{"compound": "Cu₂YS₃", "space_group": "C2/m", "method": "DFT (r2SCAN)", "atomic volume [Å^3/atom]": 19.0}
{"compound": "Fe₃MnTi₂", "space_group": "P6₃/mmc", "method": "DFT (r2SCAN)", "CIE L*": 82, "CIE 1976 a* coordinate": 1, "b* (CIELAB color)": 5, "CIE 1976 a,b chroma": 6}
{"compound": "Ca5MnO6", "space_group": "C2/m", "method": "r2SCAN+U", "3d orbital population per Mn atom (occupied states)": 5.2, "occupied Mn 3d band centre relative to the VBM [eV]": -2.50, "2p orbital population per O atom (occupied states)": 5.4, "occupied O 2p band centre relative to the VBM [eV]": -2.16}
{"compound": "Sr₃Si₂As₄", "space_group": "C2/c", "system": "at T = 300 K", "method": "r2SCAN+rVV10", "median mean free path (MFP) of heat-conducting phonons [nm]": 33, "median speed of heat-carrying phonons [km s⁻¹]": 2.3, "median heat-carrier lifetime [ps]": 12}
{"compound": "CsKCaH4", "space_group": "I4mm", "method": "DFT (r2SCAN)", "min. optical phonon freq. at Γ (imag. as negative) [cm^-1]": 59.81, "average high-frequency dielectric constant": 2.881, "static refractive index n(0) averaged over directions": 1.697, "extraordinary minus ordinary refractive index": -0.016}
{"compound": "Ir₂FeCr", "space_group": "Pmmm", "system": "ε_biax = +2% in the (001) plane", "method": "DFT-PBEsol", "remark": "doubtful", "atomic volume [Å^3/atom]": 13.1}
{"compound": "Al₂Au₃Ti₄", "space_group": "C2/m", "method": "DFT (r2SCAN)", "elastic stiffness constant C46 [GPa]": -0.4}
{"compound": "TlTcH2Br8", "space_group": "C2/m", "method": "r2SCAN+rVV10", "separation of the two highest valence bands in the VBM spin channel [eV]": 0.13}
{"compound": "chalcopyrite SnBeP₂", "method": "HSE06 with spin-orbit coupling", "calculated band-gap energy [eV]": 1.61}
{"compound": "Th₄CaP₅", "space_group": "I4/m", "method": "DFT (r2SCAN)", "heat of formation [eV per atom]": -1.70}
{"compound": "ZnIrSr₂", "space_group": "P2₁/m", "method": "PET-OMat-S (machine-learned potential)", "polycrystalline shear modulus in the Voigt-Reuss-Hill approximation [GPa]": 19.78, "polycrystalline Young's modulus (Hill) [GPa]": 49.58, "νH": 0.254, "longitudinal sound speed in the polycrystalline material [km s⁻¹]": 3.066, "transverse sound velocity vt of the polycrystalline aggregate [km s⁻¹]": 1.762, "elastic Debye temperature θD [K]": 191.4}
{"compound": "Pd6AlSn", "space_group": "P4/mmm", "method": "DFT (r2SCAN)", "calculated band-gap energy [eV]": 0.00}
{"compound": "Al(IO3)3", "space_group": "P63", "system": "holes", "method": "r2SCAN + spin-orbit coupling", "remark": "The holes are so heavy that they may hop rather than move in bands, which the calculation assumes", "Seebeck coefficient at 300 K and a carrier concentration of 1e+18 cm⁻³ [uV/K]": 767, "Seebeck coefficient at 300 K and a carrier concentration of 1e+19 cm⁻³ [uV/K]": 569, "Seebeck coefficient at 300 K and a carrier concentration of 1e+20 cm⁻³ [uV/K]": 370, "Seebeck coefficient at 300 K and a carrier concentration of 1e+21 cm⁻³ [uV/K]": 164}
{"compound": "Lu2Co(SO4)2(TeO3)2", "space_group": "P-1", "method": "r2SCAN+U", "magnitude of e²qQ/h at the Co site [MHz]": 107, "highest Co NQR frequency [MHz]": 22.5, "tellurium electric field gradient (Vzz) [×10²¹ V/m²]": -49.1, "EFG asymmetry parameter η at the Te site": 0.16, "sulfur electric field gradient (Vzz) [×10²¹ V/m²]": 0.72, "EFG asymmetry parameter η at the S site": 0.94}
{"compound": "baddeleyite-structured ZrO₂(111) with a K(110) overlayer", "method": "r2SCAN+rVV10", "remark": "this method failed a lab check: a work of adhesion's change between two substrates", "ideal work of separation [J/m^2]": 0.39, "Wad (capped at 2γ_metal) [J/m^2]": 0.26, "angle of contact [°]": 0}
{"compound": "HfNF", "space_group": "P2₁/c", "method": "an optimally tuned hybrid with spin-orbit coupling", "calculated band-gap energy [eV]": 3.99}